Fe4OF7 (space group Pc) / r²SCAN / net magnetic moment: 0.00 μB per formula unit
CeNiNpO6 (space group P-31c) / r²SCAN+U / net magnetic moment: 1.00 μB per formula unit
Fe2RhPd (space group P4/mmm) / LDA (remark: not the ground state) / net magnetic moment: 6.63 μB per formula unit
SrCaTc2O8 (space group I-4) / r²SCAN / net magnetic moment: 0.00 μB per formula unit
ZrVS3Se (space group P3m1) / r²SCAN+rVV10+SOC (remark: another spin order may be lower) / net magnetic moment: 1.02 μB per formula unit
GdPtSi (space group P63/mmc) / r²SCAN / net magnetic moment: 0.00 μB per formula unit
Zn3MoO6 (space group Pnma) / r²SCAN / net magnetic moment: 0.00 μB per formula unit
Nb2O(PO4)2 (space group Cmce) / r²SCAN / net magnetic moment: 0.00 μB per formula unit
Ta2AlCo5 (space group C222) / LAK (remark: another spin order may be lower) / net magnetic moment: 4.15 μB per formula unit
ε-Fe3C / PBEsol / net magnetic moment: 5.47 μB per formula unit
AgPuO4 (space group Cmmm) / r²SCAN / net magnetic moment: 0.00 μB per formula unit
RuFeCoGa (space group F-43m) / LDA / net magnetic moment: 4.08 μB per formula unit
K5ReO6 (space group C2/m) / r²SCAN / net magnetic moment: 0.00 μB per formula unit
Tc2RuC (space group P-6m2) / r²SCAN / net magnetic moment: 0.00 μB per formula unit
Bi4Te3S3 (space group R3m) / r²SCAN+D4 / net magnetic moment: 0.00 μB per formula unit
La5Fe3Al2 (space group I213) / PBE / net magnetic moment: 0.00 μB per formula unit
BiFeO4 (space group I41md) / r²SCAN+U / net magnetic moment: 0.00 μB per formula unit
SrMg8Hg7Zn16S32 (space group P-42m) / r²SCANh / net magnetic moment: 0.00 μB per formula unit
wurtzite ZnTe / LDA / net magnetic moment: 0.00 μB per formula unit
Cr3S4 (space group C2/m) / PBE (remark: not the ground state) / net magnetic moment: 7.80 μB per formula unit
IrCoAgAl (space group F-43m) / PBE (remark: another spin order may be lower) / net magnetic moment: 1.23 μB per formula unit
Sc2Zr3Pb2B8 (space group P-6m2) / r²SCAN / net magnetic moment: 0.00 μB per formula unit
Cr4AlSnC2 (space group P-6m2) / revTPSS (remark: another spin order may be lower) / net magnetic moment: 1.14 μB per formula unit
HfWB3 (space group Cmcm) / r²SCAN / net magnetic moment: 0.00 μB per formula unit